Simulation summary

We ran DFT (r2SCAN) on Mg2ScNpN4 in P2/m and found that its average electron effective mass is 2.10 m_e.

When V5Pb in Cmmm is calculated with DFT (PBEsol), the incompressibility is 173 GPa.

We ran DFT (r2SCAN) on famatinite Cu3SbS4 and found that its imaginary part of the interband dielectric function at 3 eV is 8.8 and its imaginary part of the interband dielectric function at 5 eV is 5.9.

We ran r2SCAN+rVV10 on Ba4Se3S in R-3m and found that its E above hull is 3 meV/atom, its cohesive energy of the solid is 4.92 eV per atom and its mass density is 4.83 g/cc.

We ran DFT (r2SCAN) on LaPdGa2Ge in Imm2 and found that its bulk resistivity times mean free path along the axis where the product is largest is 32.6 ×10⁻¹⁶ Ω m².

When RbYS4 in P4/nbm is calculated with DFT (r2SCAN), the C11 is 91.2 GPa, the C12 is 52.1 GPa, the C13 is 16.0 GPa, the C33 is 70.5 GPa, the C44 is 16.1 GPa and the C66 is 60.0 GPa.

We ran DFT (r2SCAN) on Nb3Ag in Cmmm and found that its intensity reflection coefficient at 450 nm is 56 %, its intensity reflection coefficient at 550 nm is 64 %, its intensity reflection coefficient at 633 nm is 66 % and its intensity reflection coefficient at 650 nm is 66 %.

When γ-Ti3O5 in C2/c is calculated with r2SCAN+U, the E above hull is 14 meV/atom and the mass density is 4.26 g/cc. When it is measured, the density is 4.35 g/cm³ (γ, monoclinic, X-ray density).